DFT results

- C12H6O4S2 in P21/c: r2SCAN+rVV10 electron density of states mass 2.5 m_e, effective density of conduction states at 300 K 1e+20 per cm³, distance to the next conduction band 0.11 eV, hole mass 16 m_e, hole density of states mass 19 m_e, effective density of valence states at 300 K 2.1e+21 per cm³
- LiPtRhO4 in Imma: DFT (r2SCAN) electron density of states mass 1.4 m_e, effective density of conduction states at 300 K 4.2e+19 per cm³, distance to the next conduction band 0.00 eV, hole mass 4.5 m_e, hole density of states mass 5.3 m_e, effective density of valence states at 300 K 3.1e+20 per cm³
- URbOS2 in P2_1/m: r2SCAN+rVV10 electron density of states mass 13 m_e, effective density of conduction states at 300 K 1.2e+21 per cm³, distance to the next conduction band of its spin 0.04 eV, hole density of states mass 28 m_e, effective density of valence states at 300 K 3.8e+21 per cm³, distance to the next valence band of its spin 0.04 eV
- barium hafnium nitride Ba4HfN4 in P-1: DFT (r2SCAN) electron density of states mass 1.3 m_e, effective density of conduction states at 300 K 3.9e+19 per cm³, distance to the next conduction band 0.32 eV, hole mass 1.3 m_e, hole density of states mass 1.4 m_e, effective density of valence states at 300 K 4.2e+19 per cm³
- magnesium manganese sulfide Mg3MnS4 in P2/c: DFT (r2SCAN) electron density of states mass 4.3 m_e, effective density of conduction states at 300 K 2.2e+20 per cm³, distance to the next conduction band of its spin 0.00 eV, hole mass 2.1 m_e, hole density of states mass 4.0 m_e, effective density of valence states at 300 K 2e+20 per cm³
- stibivanite (VSb2O5) in C2/c: r2SCAN+U electron density of states mass 3.6 m_e, effective density of conduction states at 300 K 1.7e+20 per cm³, distance to the next conduction band of its spin 0.00 eV, hole mass 11 m_e, hole density of states mass 11 m_e, effective density of valence states at 300 K 9.7e+20 per cm³
- lithium zirconium oxide Li6Zr2O7 in C2/c: DFT (r2SCAN) electron density of states mass 1.9 m_e, effective density of conduction states at 300 K 6.8e+19 per cm³, distance to the next conduction band 0.00 eV, hole mass 2.3 m_e, hole density of states mass 2.6 m_e, effective density of valence states at 300 K 1.1e+20 per cm³
- Li2La2Ti3O10 in I4/mmm: DFT (r2SCAN) electron density of states mass 1.3 m_e, effective density of conduction states at 300 K 3.6e+19 per cm³, distance to the next conduction band 0.26 eV, hole mass 2.8 m_e, hole density of states mass 6.2 m_e, effective density of valence states at 300 K 3.9e+20 per cm³